Computed values

Compound; Space group; System; Functional; Remark; Result
C16 Zr₂Rh; -; -; r2SCAN; -; bulk modulus B_0 121 GPa
strontium sulfoapatite (Sr₁₀(PO₄)₆S); -; temperature: 300 K; r2SCAN; -; 100 × F_cubic/F_harmonic at classical thermal displacements 14
GaPoBr; P21/c; interstitial H; HSE06; -; "ε(+1/-1) − E_v 1.22 eV; E_c − ε(+1/-1) 0.97 eV"
SrGdAu2Ga2; P-3m1; -; r2SCAN; -; enthalpy of formation -0.79 eV atom⁻¹
LuCuO2; P63/mmc; (10-10) surface, ending in CuO2 over 2 Lu; r2SCAN; -; "energy of occupied surface states above the valence band maximum 0.32 eV; energy separation of unfilled surface states below the conduction-band bottom 0.14 eV; direction-averaged surface stress (tensile positive) 0.4 N/m"
CaY2Sb2; P4/mbm; -; r2SCAN+rVV10; -; "reflectance at 450 nm 36 %; reflectance at 550 nm 37 %; reflectance at 633 nm 41 %; reflectance at 650 nm 41 %"
tetragonal FeSc(AsO₄)₂; I-4m2, no. 119; temperature: 300 K; r2SCAN+U; -; "frequency at 50% cumulative lattice thermal conductivity 93 1/cm; frequency at 90% cumulative lattice thermal conductivity 295 1/cm"
Ag2BeSiS4; I-4; Al on Si's site, in the growth that favours it most; r2SCAN with HSE06 band edges; -; formation energy for E_F in the middle of the band gap -0.15 eV
amorphous Ta₀.₅₇Hf₀.₃₆Si₀.₀₇O₂.₂₈₅; -; -; r2SCAN+rVV10; a learned potential made the glass; "Cahill–Pohl κ_min at 300 K 0.80 W/m-K; Cahill minimum lattice thermal conductivity κ_min at high temperature 0.87 W/m-K; longitudinal sound velocity 4.29 km/s; transverse sound velocity v_t 2.29 km/s"
C11H9CuIN3O; P-1; holes; HSE06 + spin-orbit coupling; The holes are so heavy that they may hop rather than move in bands, which the calculation assumes; "Seebeck coefficient (1e+18 cm⁻³ doping, 900 K) 788 μV K⁻¹; Seebeck coefficient (1e+19 cm⁻³ doping, 900 K) 589 μV K⁻¹; Seebeck coefficient (1e+20 cm⁻³ doping, 900 K) 391 μV K⁻¹"
orthorhombic Ba₄Ir₃O₁₀; Cmce, no. 64; -; r2SCAN; -; magnetic moment 0.06 μ_B/atom
LaMnAgGe2; I-4m2; -; r2SCAN; -; "La magnetic moment 0.03 μB; Mn magnetic moment 3.92 μB; Ge magnetic moment -0.05 μB"
Zn2SnGeAs4; I-4; -; Boltzmann equation in r2SCAN; -; "proportion of κ_L due to wave-like phonon tunnelling at 300 K (Boltzmann equation, r2SCAN) 0.76 %; r2SCAN Boltzmann-transport lattice thermal conductivity anisotropy (highest/lowest direction) at 300 K 1.05; minimum over directions of the lattice thermal conductivity κ_l at 300 K from r2SCAN Boltzmann transport 15.52 W/m-K; average relative linewidth ⟨Γ/ω⟩ at 300 K from the r2SCAN phonon Boltzmann equation 0.87 %; isotropic average of the lattice thermal conductivity at 300 K at the r2SCAN level 15.8 W/m-K"
orthorhombic Hf₂FeCo₂; Immm, no. 71; -; r2SCAN; -; "Fermi-level DOS projected onto Hf 5d orbitals (per eV per Hf atom) 0.73; Fermi-level DOS projected onto Fe 3d orbitals (per eV per Fe atom) 0.43; Fermi-level DOS projected onto Co 3d orbitals (per eV per Co atom) 0.72"
Ti2NbGe6; -; (001) film, about 14 Å thick ({0001} on the underlying hexagonal axes), with Zr for the outermost Ti; HISS; -; DOS within ~0.2 eV of E_F 0.367 states/eV per atom
tetragonal Sr₂Ag₄SnSb₃; P-4m2, no. 115; -; r2SCAN+rVV10; -; "Fermi-level DOS projected onto Sr 4d orbitals (per eV per Sr atom) 0.21; Fermi-level DOS projected onto Ag 4d orbitals (per eV per Ag atom) 0.086; Fermi-level DOS projected onto Sn 5s orbitals (per eV per Sn atom) 0.10; Fermi-level DOS projected onto Sn 5p orbitals (per eV per Sn atom) 0.44; Fermi-level DOS projected onto Sb 5s orbitals (per eV per Sb atom) 0.023; Fermi-level DOS projected onto Sb 5p orbitals (per eV per Sb atom) 0.50"
Sc4ZrNb3Al6; P6mm; -; r2SCAN; -; enthalpy of formation -0.44 eV atom⁻¹
rhombohedral MgAg₄Al₂; R-3m, no. 166; -; r2SCAN; -; "ε_1 at 633 nm -13; imaginary dielectric function ε_2(633 nm) 17"
monoclinic Cu₂ZnGeTe₄; Pc, no. 7; temperature: 600, bands: hse06, carriers: holes, doping: 19; phonons at Γ and the response to a field (r2SCAN); -; "static dielectric constant ε_s (AMSET input) 14.8; effective polar optical phonon energy 22 meV"
La2SnSe; I41/amd; -; r2SCAN+rVV10; -; "reflectance at 450 nm 34 %; reflectance at 550 nm 36 %; reflectance at 633 nm 34 %; reflectance at 650 nm 34 %"
trigonal CdZn₃S₂Te₂; P3m1, no. 156; (11-20) facet, 8.3-Å-thick slab; r2SCAN; -; CBM depth below vacuum 3.59 eV
tetragonal AgNiZn₂; P4/mmm, no. 123; -; HSE03; -; softest optical mode frequency at q = 0 (negative if unstable) 111.2 1/cm
orthorhombic CaYCu₂Ga₄; Amm2, no. 38; -; r2SCAN; -; "elastic shear modulus 50.1 GPa; tensile modulus 125 GPa; ν 0.24; crystal density 6.26 g cm⁻³; K 80.2 GPa; A_U 0.56"
RbKPuBr6; P-31c; -; r2SCAN+rVV10; -; "electron effective mass m_n* (density of states) 15 m_0; effective DOS N_c (T = 300 K) 1.4e+21 per cm³; energy difference from the first conduction band to the next with the same spin 0.00 eV; spin splitting between the conduction band edges 1.12 eV; hole effective mass 3.9 m_0; valence-band density-of-states effective mass 4.5 m_0"